| crystal | space group | functional | shear modulus [GPa] | Young's modulus E [GPa] | Poisson coefficient | D_calc [g/cm³] | modulus of hydrostatic compression [GPa] | universal anisotropic index |
|---|---|---|---|---|---|---|---|---|
| orthorhombic FeMnP | - | DFT-r2SCAN | 109 | 274 | 0.26 | 6.78 | 184 | 0.21 |
| GaHf5Sn3 | P63/mcm | DFT-r2SCAN | 78.1 | 194 | 0.24 | 11.8 | 124 | 0.04 |